Computed values

r2SCAN run on lacunar spinel GaMo4S8(110) in F-43m finished: adsorption energy of the undissociated CH4 molecule with the r²SCAN meta-GGA = -0.13 eV